Computed values

With r2SCAN+rVV10, we obtain for C2H12Cl4N6Zn (P-1, No. 2) an electron band mass of 0.62 mₑ.

Calculations on Cu2GaAlO4 (P-3m1, No. 164) ((0001) in-plane biaxial strain of +0.8%) with DFT-PBEsol yield an electron band mass of 0.54 mₑ.